Calculated properties

## Mo₃TiV₂C₆ (space group P3m1)
DFT (PBEsol) results
unit-cell volume (12 atoms): 115.6 Å³
volume per atom: 9.636 Å³

## rock-salt CsH (space group Fm3̄m)
r2SCAN+rVV10, at 300 K with vibrations results
unit cell volume (8 atoms): 261.6 Å³
volume per atom: 32.70 Å³

## Ta₃NbTe₈ (space group P3̄m1)
r2SCAN+D4 results
cell volume (12 atoms): 332.9 Å³
volume per atom: 27.74 Å³

## ZrPt₂Ag (space group I4/mmm)
DFT (PBEsol) results
cell volume (Z = 2): 131.4 Å³

## Mn₂Pt₃Ni₂ (space group Cm)
DFT (PBEsol) results
conventional cell volume (Z = 2): 185.3 Å³

## Tl2Mg3Te4 (space group P-3m1)
r2SCAN+rVV10 results
unit cell volume: 605.0 Å³
number of atoms in the cell: 18

## CoPdNi₄B₂ (space group Pm)
DFT (r2SCAN) results
conventional cell volume: 78.32 Å³
number of formula units Z: 1

## pyrochlore Lu₂Mn₂O₇
hybrid DFT (HSE06) results
volume of the conventional unit cell (88 atoms): 939.0 Å³

## AgAlSeTe (space group Cc)
DFT (PBEsol) results
conventional cell volume (Z = 4): 429.4 Å³
volume per atom: 26.84 Å³

## Ni₂Rh₆Pt (space group C2/m)
DFT (r2SCAN) results
unit cell volume (18 atoms): 240.3 Å³

## Hg₄STe₃ (space group P3m1)
vdW-DF-cx results
unit cell volume (8 atoms): 254.2 Å³

## Rb11Ag3O5 (space group R3m)
rev-vdW-DF2 results
conventional cell volume (hexagonal axes): 1529 Å³
number of formula units Z: 3
volume per atom: 26.83 Å³

## Ga₅Sb₃Te₃ (space group Pmm2)
DFT (r2SCAN) results
volume of the conventional unit cell: 336.3 Å³
number of formula units Z: 1

## Sr₄NiOsO₈ (space group Cmmm)
DFT (r2SCAN) results
unit cell volume (Z = 2): 381.1 Å³

## HfZr₂TiN₄ (space group P6̄m2)
DFT (PBEsol) results
unit cell volume: 88.73 Å³
number of formula units Z: 1

## Li3LaPBi (space group P3m1)
SevenNet-0 (machine-learned potential) results
unit cell volume (Z = 1): 127.6 Å³
volume per atom: 21.26 Å³

## WNi₂ (space group P6/mmm)
BEEF-vdW results
unit-cell volume (Z = 1): 37.61 Å³
volume per atom: 12.54 Å³

## CsCl-type YZn
DFT (PBEsol) results
unit cell volume (2 atoms): 43.47 Å³

## ScZrSi₂Bi₂ (space group P4mm)
DFT (r2SCAN) results
cell volume: 131.0 Å³
number of formula units Z: 1
volume per atom: 21.83 Å³

## Th₂H(NH₂)N₂ (space group Cm)
r2SCAN+rVV10 results
conventional cell volume (Z = 2): 203.7 Å³

## CaAuSi (space group Pnma)
DFT (r2SCAN) results
cell volume: 240.8 Å³
number of atoms in the cell: 12

## SrGaInS₄ (space group P4/nbm)
r2SCAN0 results
conventional cell volume (14 atoms): 345.1 Å³

## Ca4Ag3AuPb8 (space group I-42m)
DFT (r2SCAN) results
volume of the unit cell (Z = 2): 848.9 Å³

## Nd₃Co₃Ga (space group Cmcm)
DFT (PBE) results
unit cell volume (Z = 4): 572.3 Å³
volume per atom: 20.44 Å³

## HfZrGe (space group I4/mmm)
DFT (r2SCAN) results
cell volume (Z = 4): 236.8 Å³
volume per atom: 19.73 Å³

## SrLa₂SnO₆ (space group R3)
hybrid DFT (HSE06) results
unit cell volume (hexagonal axes, Z = 3): 473.3 Å³

## MgNiO2 (space group P4/mmm)
r2SCAN+U+rVV10 results
conventional cell volume: 36.44 Å³
number of formula units Z: 1

## EuGe2-type CaSi2 (space group P-3m1)
MACE-MPA-0 (machine-learned potential) results
volume of the conventional unit cell: 63.47 Å³
number of atoms in the cell: 3

## CsHg2AlS4 (space group C2221)
DFT (r2SCAN) results
unit cell volume (Z = 4): 843.2 Å³

## Cu₂ZnGeO₄ (space group P2/m)
DFT (r2SCAN) results
cell volume V: 88.08 Å³
number of atoms in the cell: 8

## Zn4SeTe3 (space group R3m)
PET-OMAD-S (machine-learned potential) results
conventional cell volume (hexagonal axes): 637.8 Å³
number of formula units Z: 3

## CsKPbF₆ (space group P3m1)
DFT (PBEsol) results
cell volume V (Z = 1): 164.5 Å³